DFT results

Calculations on Cu2ZnSiSSe3 in Cm with PET-OMat-S (machine-learned potential) yield a unit cell volume (16 atoms) of 333.8 Å³. Calculations on Rb2TaF4 in Fmmm with DFT-r2SCAN yield a cell volume V (Z = 4) of 523.6 Å³. With DFT-r2SCAN, we obtain for CsLa2H2S2 in R-3m a volume of the conventional unit cell (hexagonal axes, 42 atoms) of 1055 Å³. With PET-MAD-S 1.6 (machine-learned potential), we obtain for Ca<sub>2</sub>Al<sub>2</sub>In in Immm a volume of the conventional unit cell (Z = 2) of 259.7 Å³. With DFT-r2SCAN, we obtain for BaSrAu4 in P6/mmm a conventional cell volume of 161.4 Å³ and a number of formula units Z of 1. Calculations on Na<sub>5</sub>AsO<sub>4</sub>Te in P4/nmm with DFT-HSE06 yield a unit cell volume of 443.8 Å³ and a number of formula units Z of 2. Calculations on PdPt<sub>7</sub>Ge<sub>4</sub>Si<sub>4</sub> in Cm with MACE-MPA-0 (machine-learned potential) yield a volume of the unit cell (32 atoms) of 509.7 Å³. Calculations on Th<sub>2</sub>UO<sub>6</sub> in P-3m1 with DFT-r2SCAN yield a conventional cell volume of 128.8 Å³ and a number of formula units Z of 1. With DFT-PBE, we obtain for Mg<sub>2</sub>PBr in P3m1 a unit cell volume of 93.56 Å³ and a number of formula units Z of 1. With MS2, we obtain for CsCl-type CsI in Pm-3m a unit cell volume (Z = 1) of 97.74 Å³ and a volume per atom of 48.87 Å³. Calculations on MgZn2SeTe2 in Imm2 with AM05 yield a cell volume (Z = 2) of 333.7 Å³. With PET-OMat-S (machine-learned potential), we obtain for RuCo<sub>2</sub>NiSi<sub>8</sub> in R3m a volume of the unit cell (hexagonal axes, Z = 3) of 487.1 Å³ and a volume per atom of 13.53 Å³. With SevenNet-0 (machine-learned potential), we obtain for CrNbC<sub>2</sub> in R-3m a volume of the unit cell (hexagonal axes) of 120.4 Å³, a number of formula units Z of 3 and a volume per atom of 10.03 Å³. With DFT-r2SCAN, we obtain for ThCr2Si2-type BaPd<sub>2</sub>As<sub>2</sub> a unit cell volume (10 atoms) of 212.8 Å³. Calculations on In<sub>2</sub>Si<sub>4</sub>O<sub>11</sub> in P-1 with rev-vdW-DF2 yield a cell volume of 255.0 Å³ and a number of formula units Z of 1. Calculations on AsI<sub>3</sub> in P2<sub>1</sub>2<sub>1</sub>2<sub>1</sub> with r2SCAN+D4 yield a unit cell volume (16 atoms) of 657.9 Å³. With SevenNet-l3i5 (machine-learned potential), we obtain for BaCaRu<sub>2</sub>O<sub>6</sub> in P4/mmm a volume of the unit cell of 127.2 Å³, a number of atoms in the cell of 10 and a volume per atom of 12.72 Å³. Calculations on Rh in Fm-3m with DFT-r2SCAN yield a unit cell volume of 54.88 Å³ and a number of atoms in the cell of 4. With SCAN+rVV10, we obtain for Li<sub>2</sub>ZrO<sub>3</sub> in Cmmm a volume of the conventional unit cell of 127.5 Å³ and a number of atoms in the cell of 12. Calculations on SnTe<sub>2</sub> in P-3m1 with vdW-DF-cx yield a conventional cell volume (3 atoms) of 91.53 Å³. Calculations on InAlN<sub>2</sub> in Pmc2<sub>1</sub> with PET-OMAD-S+D3(BJ) (machine-learned potential) yield a cell volume V of 100.3 Å³, a number of formula units Z of 2 and a volume per atom of 12.54 Å³. With vdW-DF-C09, we obtain for Sr<sub>2</sub>Fe<sub>2</sub>OS<sub>2</sub>F<sub>2</sub> in I4/mmm a unit cell volume of 279.4 Å³ and a number of formula units Z of 2. Calculations on Ba<sub>2</sub>AgAuSb<sub>2</sub> in Pc with HISS yield a unit cell volume of 379.0 Å³ and a number of atoms in the cell of 12. Calculations on In<sub>2</sub>PTe in P-3m1 with r2SCAN+rVV10 yield a volume of the unit cell of 245.3 Å³, a number of atoms in the cell of 8 and a volume per atom of 30.66 Å³.